With DD-r²SCANH with spin-orbit coupling, we obtain for BeCdSe₂ (space group #33) a calculated bandgap energy of 3.17 eV. With r2SCAN meta-GGA, we obtain for B₂BiHO₅ (space group #144) a mean Bader charge on bismuth atoms of 2.07 e, a mean Bader charge on hydrogen atoms of 0.59 e, a mean Bader charge on boron atoms of 2.44 e and a mean Bader charge on oxygen atoms of -1.51 e. With r2SCAN meta-GGA, we obtain for LiO₂Sm (space group #14) (remark: 4f moments left out) a magnetic moment per atom of 0.00 μ_B/atom. Calculations on Cu₂MgPd₉ (space group #123) with r2SCAN meta-GGA yield a formation energy per atom of -0.20 eV atom⁻¹. With r2SCAN meta-GGA, we obtain for CrMnW (space group #74) a W 5d partial density of states at the Fermi level per eV per W atom of 0.77, a Cr 3d partial density of states at the Fermi level per eV per Cr atom of 1.07 and a Mn 3d partial density of states at the Fermi level per eV per Mn atom of 0.90. Calculations on KSc(SeO3)2 (space group P63mc) with r2SCAN meta-GGA yield an avg. Bader vol. (K) of 20.0 Å³, an avg. Bader vol. (Sc) of 8.3 Å³, an avg. Bader vol. (Se) of 15.2 Å³ and an avg. Bader vol. (O) of 16.0 Å³. Calculations on WPd6Pt2 (space group C2/m) with r2SCAN meta-GGA yield a C46 of 0.7 GPa. Calculations on BaCuGdTe₃ (space group #63) with r²SCAN+rVV10 yield a magnetic moment per atom of 0.00 μ_B/atom. Calculations on rock-salt TbN(100) on a cubic Cu₃NbS₄(100) substrate with r²SCAN+rVV10 with HSE06 band edges (remark: 4f levels left out) yield a valence band offset of TbN with respect to Cu₃NbS₄ of 1.50 eV and a conduction band offset of TbN with respect to Cu₃NbS₄ of -0.344 eV. Calculations on In₂SeTe₂ (space group #109) with r²SCAN+rVV10 shifted to the HSE06 gap yield a long-wavelength refractive index of 2.52, an electronic contribution to the dielectric constant of 6.34, an index of refraction n for 589 nm light of 2.90, a birefringence Δn at long wavelengths of 0.020, a 589 nm birefringence of 0.197 and a direct absorption edge (α = 1 μm⁻¹) of 1.97 eV. With r2SCAN meta-GGA, we obtain for Au₂In₂Mg₅Pd (space group #127) an absolute value of the nuclear quadrupole coupling constant of indium of 106 MHz and a highest In NQR frequency of 16.9 MHz. With r2SCAN meta-GGA, we obtain for Mg4CdS5 (space group P3m1) (at 300 K) a median heat-carrier speed in the most thermally conductive direction of 2.1 km s⁻¹ and a median phonon lifetime (heat-carrying modes, κ_max direction) of 14 ps. Calculations on InMgTiZn (space group #47) with r2SCAN meta-GGA yield a volume-normalised absorption cross-section of a small spherical particle in water over 400–700 nm of 14 μm²/μm³ and a volume-normalised absorption cross-section of a small spherical particle in water over 700–1350 nm of 4.7 μm²/μm³. Calculations on Ca₃O₇Ru₂ (space group #36) with r2SCAN meta-GGA yield a vibrational free energy F_vib at T = 50 K of 60 meV/atom, a vibrational free energy F_vib at T = 100 K of 58 meV/atom, a vibrational free energy F_vib at T = 200 K of 50 meV/atom, a vibrational free energy F_vib at T = 298 K of 33 meV/atom, a vibrational free energy F_vib at T = 600 K of -55 meV/atom and a vibrational free energy F_vib at T = 1000 K of -229 meV/atom. Calculations on Co₂LaSi (space group #166) with HSE06 hybrid DFT yield a lowest optical phonon frequency at Γ (imaginary shown as negative) of 75.98 1/cm. With r²SCAN+rVV10, we obtain for C₄H₆O₆Zn (space group #14) a maximum phonon wavenumber of 3219 1/cm, a highest Γ-point LO phonon wavenumber of 3218 1/cm, a centroid of the phonon DOS of 979 1/cm, a Debye temperature Θ_D based on the mean phonon frequency ⟨ω⟩ of 1878 K, a largest gap in the vibrational density of states (VDOS) of 1195 1/cm and a ZPVE of 182.1 meV/atom. With r2SCAN meta-GGA, we obtain for CaNiRhAs2 (space group P4/nmm) a density of states at the Fermi energy of 0.62 per eV per atom. Calculations on C6H8CuIN2 (space group P21/c) with r²SCAN+rVV10 yield a convex hull distance ΔE_hull of 181 meV/atom, a cohesive energy of the solid of 4.54 eV atom⁻¹, a crystallographic density D_x of 2.47 g cm⁻³ and a heat of formation with spin-orbit effects included of -0.083 eV atom⁻¹. Calculations on At₂Ba₂HgO₂ (space group #12) with r²SCAN+rVV10 yield an avg. Bader vol. (Ba) of 26.9 Å³, an avg. Bader vol. (Hg) of 24.8 Å³, an avg. Bader vol. (O) of 15.9 Å³ and an avg. Bader vol. (At) of 49.3 Å³. With r2SCAN meta-GGA, we obtain for Co₃Ga₂Ge₂ (space group #71) a K_0 of 153 GPa. Calculations on BeK₄P₂ (space group #166) with r²SCAN+rVV10 yield a square root of the per-axis mean-square displacement (MSD) of K at 298 K of 0.175 Å, a square root of the per-axis mean-square displacement (MSD) of Be at 298 K of 0.134 Å and a square root of the per-axis mean-square displacement (MSD) of P at 298 K of 0.148 Å. Calculations on AgO₃Sb (space group #227) with HSEsol yield a lattice constant a of 10.199 Å. In experiments on AgO3Sb (Fd-3m), a = 10.32 Å (pyrochlore type, X-ray powder diffraction). Calculations on Ca₂MgPd₂ (space group #71) (+0.8% (001) biaxial strain) with PET-OMAD-S (machine-learned potential) yield a lowest optical phonon frequency at Γ (imaginary shown as negative) of 91.55 1/cm. Calculations on tetragonal double perovskite Sr2CdWO6 (space group I4/m) with HSE06 hybrid DFT yield an electron density-of-states effective mass (HSE06) of 4.84 m_0, an electron complexity factor (HSE06) of 1.8, a m_e* (HSE06, lightest direction) of 2.49 m_0, a largest principal electron effective mass (HSE06) of 3.90 m_0, a smallest HSE06 direct gap between the first and second conduction bands near the band edge of 0.22 eV and an assured N_v*K* for electrons (HSE06) of 1.6.